First-principles data

VMoO5 (vanadium molybdenum oxide) [P4/nmm, tetragonal] by r²SCAN+U -> D_calc 3.90 g/cm3, formation energy ΔE_cp relative to the most competing phases -5 meV per atom
BaMn(CO3)2 [R-3m] by r2SCAN -> D_calc 4.06 g/cm3, formation energy ΔE_cp relative to the most competing phases 15 meV per atom, cohesive energy per atom 5.83 eV/atom
Ti-Pd-In compound Ti2Pd2In [P4/mbm, tetragonal] by r2SCAN -> D_calc 8.30 g/cm3, cohesive energy per atom 4.53 eV/atom, DOS at the Fermi level 0.787 per eV per atom
Pb2HgCrO6 [P-1] by r2SCAN -> D_calc 7.53 g/cm3, formation energy ΔE_cp relative to the most competing phases 15 meV per atom, cohesive energy per atom 4.08 eV/atom
LiBaP [P-6m2] by r²SCAN+rVV10 -> D_calc 3.86 g/cm3, formation energy ΔE_cp relative to the most competing phases 39 meV per atom, cohesive energy per atom 3.54 eV/atom
TlCuThSe3 (thallium copper thorium selenide) [Cmcm, orthorhombic] by r2SCAN -> D_calc 7.33 g/cm3, formation energy ΔE_cp relative to the most competing phases -36 meV per atom, cohesive energy per atom 4.49 eV/atom
Zr-Ni compound ZrNi3 [R-3m, rhombohedral] by PBE -> D_calc 8.42 g/cm3, formation energy ΔE_cp relative to the most competing phases -35 meV per atom, cohesive energy per atom 5.60 eV/atom, DOS at the Fermi level 0.33 per eV per atom; vs expt.: ZrNi3 (P63/mmc): density = 8.3 g/cm³
NiFeReO6 (nickel iron rhenium oxide) [P4_2nm, tetragonal] by r²SCAN+U -> D_calc 6.94 g/cm3